{"formula": "TiFe₂Si", "sg": "Cmcm", "xc": "r²SCAN", "crystallographic density D_x [g/cm³]": 6.89, "formation energy with respect to competing phases [meV per atom]": 100, "E_coh per atom [eV per atom]": 5.10}
{"formula": "Co₉S₈", "sg": "Fm3̄m", "xc": "r²SCAN", "crystallographic density D_x [g/cm³]": 5.68, "formation energy with respect to competing phases [meV per atom]": 50, "E_coh per atom [eV per atom]": 4.32, "density of states at the Fermi energy [per eV per atom]": 0.30, "expt.": "density 5.22 g/cm³ (cobalt pentlandite, natural mineral, some Fe and Ni replacing Co), cohesive energy 4.23 eV per atom"}
{"formula": "Al₅NbTi₂", "sg": "I4/mmm", "xc": "r²SCAN", "crystallographic density D_x [g/cm³]": 4.23, "formation energy with respect to competing phases [meV per atom]": 29, "E_coh per atom [eV per atom]": 4.65, "density of states at the Fermi energy [per eV per atom]": 0.61}
{"formula": "amorphous Ge₃₆Si₁₄Se₅₀", "xc": "r2SCAN+rVV10", "remark": "a learned potential made the glass", "mass density ρ_m [g/cm³]": 4.29}
{"formula": "SrTiCu", "sg": "Imma", "xc": "r²SCAN", "crystallographic density D_x [g/cm³]": 4.85, "formation energy with respect to competing phases [meV per atom]": 437, "E_coh per atom [eV per atom]": 3.12, "density of states at the Fermi energy [per eV per atom]": 0.73}
{"formula": "double perovskite NbLuSr₂O₆", "xc": "r²SCAN", "crystallographic density D_x [g/cm³]": 6.48, "formation energy with respect to competing phases [meV per atom]": -46, "E_coh per atom [eV per atom]": 6.51}
{"formula": "RbYSe₂O₆", "sg": "Pnma", "xc": "r2SCAN+rVV10", "crystallographic density D_x [g/cm³]": 4.25, "formation energy with respect to competing phases [meV per atom]": -32, "E_coh per atom [eV per atom]": 4.75}
{"formula": "Ba2PdZn7", "sg": "P-4m2", "xc": "r²SCAN", "crystallographic density D_x [g/cm³]": 6.43}
{"formula": "InAu₆Mg₃", "sg": "P2₁/m", "xc": "r²SCAN", "crystallographic density D_x [g/cm³]": 12.67, "formation energy with respect to competing phases [meV per atom]": 25, "E_coh per atom [eV per atom]": 3.25, "density of states at the Fermi energy [per eV per atom]": 0.25}
{"formula": "MoZr₂GaN₅", "sg": "P2₁/c", "xc": "r²SCAN", "crystallographic density D_x [g/cm³]": 6.32, "formation energy with respect to competing phases [meV per atom]": 82, "E_coh per atom [eV per atom]": 6.01}
{"formula": "amorphous Mo₇₂Ti₁₆Nb₁₂", "xc": "r²SCAN", "remark": "a learned potential made the glass; some cells are partly ordered", "mass density ρ_m [g/cm³]": 8.85}
{"formula": "TaInTl₂S₅", "sg": "P2₁/m", "xc": "r²SCAN", "crystallographic density D_x [g/cm³]": 6.54, "formation energy with respect to competing phases [meV per atom]": 42, "E_coh per atom [eV per atom]": 4.06, "density of states at the Fermi energy [per eV per atom]": 0.15}
{"formula": "VTiO₄", "sg": "Cmmm", "xc": "GGA-PBEsol", "crystallographic density D_x [g/cm³]": 4.50, "formation energy with respect to competing phases [meV per atom]": 44, "density of states at the Fermi energy [per eV per atom]": 0.44}
{"formula": "Si₂CTe", "sg": "P4̄2₁m", "xc": "r²SCAN", "crystallographic density D_x [g/cm³]": 4.10, "formation energy with respect to competing phases [meV per atom]": 141, "E_coh per atom [eV per atom]": 4.87}
{"formula": "Mg₃H₄O", "sg": "R3̄m", "xc": "r2SCAN+rVV10", "crystallographic density D_x [g/cm³]": 1.79, "formation energy with respect to competing phases [meV per atom]": 69, "E_coh per atom [eV per atom]": 3.10}
{"formula": "WTiSi", "sg": "P6̄2m", "case": "non-spin-polarized", "xc": "r²SCAN", "crystallographic density D_x [g/cm³]": 9.59, "E_coh per atom [eV per atom]": 6.26, "density of states at the Fermi energy [per eV per atom]": 0.822}
{"formula": "amorphous Si59B41 oxynitride with 25% N", "xc": "r2SCAN+rVV10", "remark": "a learned potential made the glass", "dens. [g/cm³]": 2.292, "elastic modulus [GPa]": 77.737, "average coordination number of the cations": 3.573, "mean bond length [Å]": 1.569, "ΔE_f [eV per atom]": -2.267}
{"formula": "Lu2Bi3", "sg": "P4/nmm", "xc": "r2SCAN+rVV10", "crystallographic density D_x [g/cm³]": 10.51, "E_coh per atom [eV per atom]": 4.00, "density of states at the Fermi energy [per eV per atom]": 0.308}
{"formula": "NbTa₂Ti₂CoO₁₂", "sg": "Cmm2", "xc": "r²SCAN", "crystallographic density D_x [g/cm³]": 6.61, "E_coh per atom [eV per atom]": 6.83}
{"formula": "Au₅Ca₄Ge₃", "sg": "Cm", "xc": "r2SCAN+rVV10", "crystallographic density D_x [g/cm³]": 8.98, "formation energy with respect to competing phases [meV per atom]": 1, "E_coh per atom [eV per atom]": 4.10, "density of states at the Fermi energy [per eV per atom]": 0.35}
{"formula": "Cu₇Rh", "sg": "Fm3̄m", "case": "biaxially strained by -2% in the (001) plane", "xc": "r²SCAN", "crystallographic density D_x [g/cm³]": 9.735, "mean nearest-neighbor separation [Å]": 2.506, "shortest Rh nearest-neighbour distance [Å]": 2.506, "longest Rh bond length in the first coordination shell [Å]": 2.569, "strain component in the direction normal to (001) [%]": 2.851}
{"formula": "W₃Ti", "sg": "Immm", "xc": "r²SCAN", "crystallographic density D_x [g/cm³]": 15.71, "formation energy with respect to competing phases [meV per atom]": 23, "E_coh per atom [eV per atom]": 7.20, "density of states at the Fermi energy [per eV per atom]": 0.74}
{"formula": "Mo₅Ru₂Nb", "sg": "I4/mmm", "xc": "r²SCAN", "crystallographic density D_x [g/cm³]": 10.44, "mean nearest-neighbor separation [Å]": 2.715, "lattice parameter along the a axis [Å]": 6.285, "lattice parameter c [Å]": 6.240, "average Ru-site bond length (8 nearest neighbors) [Å]": 2.715}
{"formula": "YNbPd2Se5", "sg": "P3", "xc": "r2SCAN+rVV10", "crystallographic density D_x [g/cm³]": 6.46, "formation energy with respect to competing phases [meV per atom]": 89, "E_coh per atom [eV per atom]": 4.73, "density of states at the Fermi energy [per eV per atom]": 0.33}